formula & symmetry & theory & result \\
\hline
ZnTiO3 & Pnma & DFT-PBEsol & unit-cell volume (Z = 4) 197.6 Å³; volume per atom 9.879 Å³ \\
MgAu(SeO3)2 & C2/m & DFT (r2SCAN) & unit-cell volume 297.2 Å³; number of atoms in the cell 20 \\
Au$_{2}$GaY$_{2}$ & Cmmm & DFT-PBEsol & unit-cell volume (Z = 2) 215.6 Å³ \\
As$_{3}$AuIn$_{3}$P & Amm2 & SevenNet-l3i5 (machine-learned potential) & unit-cell volume 442.1 Å³; number of atoms in the cell 16; volume per atom 27.63 Å³ \\